Computed values

According to r2SCAN with HSE06 band edges, the Rh/H-terminated diamond(110) metal-semiconductor junction (remark: this method failed its lab check) has an n-SBH of 4.84 eV and a p-SBH of 0.46 eV.

At the r2SCAN meta-GGA level, Sr2Pd3In (P63/mmc) shows an absorption cross section per particle volume (C_abs/V) for a small sphere immersed in water, 400 to 700 nm of 22 μm²/μm³ and an absorption cross section per particle volume (C_abs/V) for a small sphere immersed in water, 700 to 1350 nm of 6.2 μm²/μm³.

At the r2SCAN with HSE06 band edges level, interstitial Y (Y_i) in cubic pyrochlore Y2Ge2O7 (at the allowed chemical potentials that minimize its formation energy) (remark: further charges may be stable) shows a formation energy with the Fermi level at midgap of 6.18 eV.

At the r2SCAN meta-GGA level, monoclinic ScLiRbF5 (C2/c) shows an effective mass of electrons of 5.00 m_0.

According to r2SCAN shifted to the HSE06 gap, RbNaCa2Nb4O13 (P4/mmm) has an absorption threshold for vertical transitions at α = 1 μm⁻¹ of 4.06 eV, a theoretical excess of the optical onset over the energy gap of 1.05 eV, an absorption threshold for vertical transitions at α = 10 μm⁻¹ of 4.67 eV, an absorption coefficient at 589 nm from direct transitions of 0.00 per μm and an ideal PCE at 0.5 μm absorber thickness (direct transitions only) of 0.0 %.

At the r2SCAN meta-GGA level, orthorhombic Ga6Mg6Ca (Immm) shows an unscreened free-carrier plasma energy ħω_p of 6.50 eV, a lowest of the three principal unscreened plasma energies of 4.55 eV, a lowest plasmon energy of 12.73 eV, a localized surface plasmon resonance quality factor −ε1/ε2 at 633 nm of 1.3, an αs (opaque sample) of 19 % and a visible light transmittance of a 10 nm film of 20 %.

According to DFT (PBEsol), hexagonal AlZnV4C2 (P-6m2) (under uniaxial strain of +1% in the [1-100] direction) has an average volume per atom of 11.7 Å³/atom.

At the HSE06+SOC level, electrons in CaZnPb (P63mc) shows a Seebeck coefficient S at T = 900 K and doping concentration 1e+18 cm⁻³ of -55 μV/K, a Seebeck coefficient S at T = 900 K and doping concentration 1e+19 cm⁻³ of -56 μV/K, a Seebeck coefficient S at T = 900 K and doping concentration 1e+20 cm⁻³ of -60 μV/K and a Seebeck coefficient S at T = 900 K and doping concentration 1e+21 cm⁻³ of -63 μV/K.

According to r2SCAN meta-GGA, tetragonal NaHI2 (I4/mcm) has a frequency of the lowest Γ-point optical mode (negative values denote imaginary frequencies) of 10.99 1/cm, a direction-averaged optical dielectric constant of 3.765, a static refractive index n(0) averaged over directions of 1.940 and a birefringence Δn (ne − no) of -0.304.

At the r2SCAN meta-GGA level, rhombohedral TaZr3Sc4N8 (R-3m) shows a real part of the dielectric constant at a wavelength of 633 nm of -7.3 and an absorptive part ε2 of the complex permittivity for 633 nm light of 1.9.

At the r2SCAN meta-GGA level, Sr4PaNp3N8 (R-3m) shows an average volume per atom of 16.8 Å³/atom.

According to r2SCAN meta-GGA, rhombohedral Ag6BaF12 (R-3m) has an E_form of -1.73 eV atom⁻¹.